Calculated properties

HSE06@PBE predicts that SrCaZnN2 (Cmcm) has a computed energy gap of 1.82 eV. PET-OMAD-S (machine-learned potential) gives TlCuTe2 (I-42d) a lowest Γ-point phonon frequency excluding acoustic modes (imaginary reported as negative) of 38.08 cm⁻¹.